Simulation summary

Calculations on As50Se23.4S21.6Ga5 glass with a learned potential yield a density of 3.991 g cm⁻³, a number density of atoms of 36.225 atoms/nm³ and an average CN of 2.626.

Calculations on Fe2Ca2O7 (Fd-3m) with r2SCAN+U yield a reflectance trough wavelength of 700 nm and a reflectance R(λ_dip) of 36 %.